Calculated properties

CsBa<sub>2</sub>Bi<sub>2</sub>O<sub>7</sub> [I4mm, tetragonal]
functional: DFT-r2SCAN
shear modulus of elasticity: 39 GPa
Young's modulus of elasticity: 103 GPa

Ba2LaAg5S6 [C2/m], Ba on Ag's site, site 4i at 0.36 0 0.04
functional: DFT-HSE06
E(+1/0) - E<sub>VBM</sub>: 2.21 eV
E<sub>CBM</sub> - E(+1/0): 0.04 eV

Ba2ScSbO6 [Fm-3m]
functional: DFT-PBEsol
average high-frequency dielectric constant: 4.610
zero-frequency electronic refractive index (directional average): 2.147
Δn (n<sub>e</sub> − n<sub>o</sub>): 0.000

GeSi8C [R3m], at 4 GPa
functional: DFT-HSE06
calculated band gap: 0.0 eV

Sr<sub>2</sub>FeAuO<sub>6</sub> [C2/m, monoclinic]
functional: r2SCAN+U
magnitude of the Fe spin magnetic moment with spin-orbit coupling: 3.82 μ_B

ordered Hg<sub>0.75</sub>Cd<sub>0.25</sub>Se [Pmn2<sub>1</sub>, orthorhombic]
functional: r2SCAN + spin-orbit coupling
remark: The undoped crystal's own electrons and holes change the coefficient by 10 μV/K or more up to 10¹⁹ per cm³ at 300 K, up to 10²⁰ at 600 K and up to 10²⁰ at 900 K, and the second set's often at heavier doping and lower temperature too. Those values, of which some even have their sign reversed, hang on the gap, and on giving electrons and holes the same relaxation time. r2SCAN can close a real gap. HSE06 gives these bands a gap of 0.21 eV
Seebeck coefficient S<sub>a</sub> of the undoped material at room temperature: -76 μV K⁻¹
Seebeck coefficient S<sub>a</sub> of the undoped material at 600 K: -72 μV K⁻¹
Seebeck coefficient S<sub>a</sub> of the undoped material at 900 K: -69 μV K⁻¹
undoped b-axis Seebeck coefficient at room temperature: -77 μV K⁻¹
undoped b-axis Seebeck coefficient at 600 K: -72 μV K⁻¹
undoped b-axis Seebeck coefficient at 900 K: -68 μV K⁻¹

VTiMo<sub>2</sub>Te<sub>8</sub> [Pmm2, orthorhombic]
functional: r2SCAN+rVV10
heat of formation: -0.4 eV atom⁻¹

TaV<sub>2</sub>Ga [P4/mmm, tetragonal]
functional: DFT-r2SCAN
V<sub>zz</sub>(Ta): -19.7 ×10²¹ V/m²
EFG asymmetry parameter η at the Ta site: 0.00
Ta quadrupolar coupling constant C<sub>Q</sub> (absolute value): 1514 MHz
highest pure quadrupole resonance frequency of tantalum: 324 MHz
V<sub>zz</sub>(V): -3.98 ×10²¹ V/m²
EFG asymmetry parameter η at the V site: 0.91

CaZr<sub>4</sub>As<sub>5</sub> [R-3m, rhombohedral]
functional: DFT-r2SCAN
heat of formation: -1.3 eV atom⁻¹

ordered Sr<sub>0.8</sub>Ca<sub>0.2</sub>O [I4/m, tetragonal], Ca vacancy defect
functional: r2SCAN with HSE06 band edges
unpaired electron number in the q = -1 state: 1
unpaired electron number in the q = -2 state: 0.00

monoclinic BaMo<sub>2</sub>TeO<sub>9</sub>
functional: DFT-r2SCAN
Ba 5p orbital occupancy per atom: 5.9
normalized first moment of the occupied Ba 5p projected density of states about the VBM: -10.23 eV
Mo 4d orbital occupancy per atom: 3.4
normalized first moment of the occupied Mo 4d projected density of states about the VBM: -3.95 eV
Te 5s orbital occupancy per atom: 1.4
normalized first moment of the occupied Te 5s projected density of states about the VBM: -7.64 eV

Pt<sub>10</sub>SnPb [Pmmm, orthorhombic], 1/1 superlattice
functional: r2SCAN+SOC
electronic density of states near the Fermi level (within about 0.4 eV): 0.750 states/eV per atom

MgLa2GeO6 [R-3], at 15 GPa
functional: DFT-PBEsol
lowest optical-branch frequency at the BZ center (negative for an imaginary mode): 35.23 1/cm

C14H11ClN2O [P-1]
functional: r2SCAN+rVV10
mean C Bader volume: 10.1 Å^3
mean H Bader volume: 5.4 Å^3
mean O Bader volume: 15.5 Å^3
mean N Bader volume: 15.8 Å^3
mean Cl Bader volume: 30.8 Å^3

SmTbN<sub>2</sub> [R-3m, rhombohedral]
functional: r2SCAN shifted to the HSE06 gap
remark: 4f levels left out
calculated offset of the absorption onset above the band gap: 0.30 eV
optical absorption edge at 10 μm⁻¹ (direct transitions only): 1.06 eV
direct optical absorption coefficient α at λ = 589 nm: 23 per μm
photovoltaic efficiency limit of a 0.5 μm film from direct optical transitions: 18.8 %

CuGaRhO<sub>4</sub> [P4<sub>1</sub>22, tetragonal]
functional: DFT-r2SCAN
⟨ω<sub>ph</sub>⟩: 361 1/cm
Debye temperature θ<sub>D</sub> from the average phonon frequency: 693 K
maximum phonon gap: 0 1/cm
ZPE: 67.1 meV atom⁻¹
mass-specific isochoric heat capacity at 298 K: 0.442 kJ/(kg K)

ordered BaMg<sub>0.5</sub>Cd<sub>1.5</sub>Sb<sub>2</sub> [C222, orthorhombic]
functional: DFT-PBEsol
electronic density of states near the Fermi level (within about 0.4 eV): 0.126 states/eV per atom
Hill shear modulus: 15.57 GPa
isotropic Young's modulus in the Voigt–Reuss–Hill (VRH) scheme: 41.29 GPa
highest Γ-point phonon frequency of the simulation cell: 224.2 1/cm
energy of mixing ΔE<sub>mix</sub> (reference states: BaMg<sub>2</sub>Sb<sub>2</sub> and BaCd<sub>2</sub>Sb<sub>2</sub>, both in space group I4/mmm): -6.174 meV atom⁻¹
Poisson's ratio from the Hill-averaged bulk and shear moduli: 0.326

CuZnPtO<sub>4</sub> [Imma, orthorhombic]
functional: DFT-HSE06
calculated min. direct gap: 2.89 eV
calculated band gap with SOC: 2.93 eV

Ca<sub>4</sub>ZnGa<sub>3</sub> [Pmm2, orthorhombic]
functional: DFT-r2SCAN
electronic DOS at the Fermi energy: 0.52 per eV per atom

Cs<sub>2</sub>RhBr<sub>2</sub>Cl<sub>4</sub> [I4/mmm, tetragonal]
functional: DFT-r2SCAN
Curie point: 79 K
magnetic transition temperature (MFA): 102 K
Weiss temperature: 102 K
energy width of the spin-wave spectrum: 104 meV

MgGaAlTe<sub>2</sub>Se<sub>2</sub> [C2, monoclinic], 600 K
functional: r2SCAN+rVV10
lattice contribution to the thermal conductivity along a within one grain of size 100 nm: 1.7 W m-1 K-1
κ<sub>L</sub> along b in a single 100 nm grain: 1.9 W m-1 K-1
grain-interior phonon thermal conductivity parallel to c at 100 nm grain size: 1.6 W m-1 K-1

Eu<sub>2</sub>Te<sub>5</sub> [Cmcm, orthorhombic]
functional: r2SCAN+rVV10
sliding energy barrier: 3.27 meV/Å²
energy barrier for interlayer sliding at the more resistant gap if two exist: 3.27 meV/Å²

ZrCoPtZn [F-43m, cubic]
functional: DFT-r2SCAN
B<sub>0</sub>: 165 GPa

YRh2Ge2 [I4/mmm]
functional: DFT-r2SCAN
Y 4d partial density of states at the Fermi level per eV per Y atom: 0.71
Rh 4d partial density of states at the Fermi level per eV per Rh atom: 0.50
Ge 4s partial density of states at the Fermi level per eV per Ge atom: 0.023
Ge 4p partial density of states at the Fermi level per eV per Ge atom: 0.25

Mg<sub>4</sub>ZnCdO<sub>6</sub> [C2/m, monoclinic]
functional: DFT (LDA)
cell volume per atom: 10 Å³/atom

V<sub>2</sub>CuSi [P4/mmm, tetragonal]
functional: DFT-HSE06
remark: doubtful
mean magnitude of the group velocity on the Fermi surface: 5.101 10⁵ m/s

tantalum diboride (10-11) [P6/mmm] on a CaTa<sub>4</sub>O<sub>11</sub>(10-12) [P6<sub>3</sub>22] substrate
functional: r2SCAN+rVV10
smallest cross-interface atomic separation: 2.05 Å

BaBi<sub>4</sub>O<sub>6</sub>Br<sub>2</sub> [I4/mmm, tetragonal]
functional: r2SCAN+rVV10
ε<sub>1</sub> at 633 nm: 6.6
ε<sub>2</sub> at 633 nm: 1.1

KTe<sub>2</sub>O<sub>6</sub> [C2/m, monoclinic]
functional: DFT-r2SCAN
heat of formation: -1.3 eV atom⁻¹

Ca3LaRh8 [R3m]
functional: DFT-r2SCAN
bare plasma frequency ω<sub>pl</sub>: 4.30 eV
RMS Fermi velocity: 3.68 ×10⁵ m/s
ρ<sub>0</sub> × λ: 10.8 ×10⁻¹⁶ Ω m²
lowest plasma frequency ω<sub>p</sub>: 4.14 eV
ω<sub>p</sub>,max: 4.38 eV
resistivity scaling figure of merit ρλ for the best axis: 10.4 ×10⁻¹⁶ Ω m²

InGaO<sub>3</sub>(0001) [P6<sub>3</sub>/mmc] covered by YPt<sub>3</sub>(111) [Pm-3m]
functional: r2SCAN+rVV10 with HSE06 band edges
remark: this method failed a lab check: a barrier's change between two metals on one substrate
n-type Schottky barrier: 0.11 eV
p-type Schottky barrier: 3.19 eV

ordered Na<sub>2</sub>PbSbI<sub>0.5</sub>Br<sub>0.5</sub> [R3m, rhombohedral]
functional: HSE06+D3
heat of formation: -0.7 eV atom⁻¹